Simulation summary

r2SCAN+U predicts that VCoNiO5 (C2/c, No. 15) has a V/N of 12 Å³ per atom.
r²SCAN gives Al2Pd5Y (I4/mmm, No. 139) a V/N of 16 Å³ per atom.
r²SCAN gives PbTlO3 (R-3, No. 148) a V/N of 15 Å³ per atom.
r²SCAN gives Ti3CrC2As2 (P3m1) a V/N of 13 Å³ per atom.
PET-OMAD-S (machine-learned potential) gives AuAgZnIn (F-43m) a V/N of 17 Å³ per atom.
r²SCAN predicts that Al8Cr4Yb (I4/mmm, No. 139) has a V/N of 16 Å³ per atom.
r²SCAN gives AlAg2Ti (Fm-3m, No. 225) a V/N of 16 Å³ per atom.
r²SCAN gives TaSr2NO3 (Immm, No. 71) (under biaxial strain of +1.5% in the (001) plane) a V/N of 15 Å³ per atom.